DFT results

O4SiV2 [Fd-3m]
functional: r²SCAN+U
atomic volume: 10.0 Å3/atom